DFT results

PBEsol predicts that Ga2AsSb (space group P3m1) has a unit cell volume of 102.4 Å³ and a number of atoms in the cell of 4. B3LYP gives Cu2SiO3 (space group Cmc2_1) a unit cell volume of 322.1 Å³ and a number of formula units Z of 4. mBEEF predicts that SiSeS (space group P4/mbm) has a unit cell volume (12 atoms) of 230.7 Å³. LDA predicts that Pb2SiGe3 (space group P3m1) has a unit cell volume of 157.3 Å³, a number of atoms in the cell of 6 and a volume per atom of 26.21 Å³. r2SCAN gives CdHg4S3Se2 (space group R3m) a unit cell volume (hexagonal axes, 30 atoms) of 661.7 Å³. SevenNet-l3i5+D3(BJ) (machine-learned potential) gives Be4S3O (space group P-43m) a unit cell volume (8 atoms) of 94.14 Å³. HSE06 predicts that CeYRh2P2 (space group Pc) has a unit cell volume of 221.2 Å³ and a number of atoms in the cell of 12. r2SCAN predicts that Cs3Yb(SO4)3 (space group Cc) has a unit cell volume of 1440 Å³ and a number of formula units Z of 4. r2SCANh predicts that Bi23Ge2SbO40 (space group P1) has a unit cell volume (Z = 1) of 1051 Å³ and a volume per atom of 15.93 Å³. LAK gives trieuropium tetrasulfide (space group I-43d) a unit cell volume of 660.2 Å³ and a number of atoms in the cell of 28. SevenNet-l3i5 (machine-learned potential) predicts that dicobalt silicide (space group Fm-3m) has a unit cell volume of 144.6 Å³, a number of atoms in the cell of 12 and a volume per atom of 12.05 Å³. r2SCAN predicts that KGdCuS3 (space group Cmcm) has a unit cell volume of 580.3 Å³ and a number of atoms in the cell of 24. PET-OMat-S (machine-learned potential) predicts that Nowotny–Juza lithium zinc phosphide has a unit cell volume of 190.1 Å³, a number of atoms in the cell of 12 and a volume per atom of 15.84 Å³. rVV10 gives Ge2SSe (space group Pm) a unit cell volume of 379.0 Å³ and a number of formula units Z of 4. PET-OMat-S (machine-learned potential) gives NiMnSe3 (space group R-3) a unit cell volume (hexagonal axes) of 548.2 Å³ and a number of atoms in the cell of 30. PBE gives Na7InO4 (space group Cmmm) a unit cell volume (Z = 2) of 428.5 Å³ and a volume per atom of 17.86 Å³.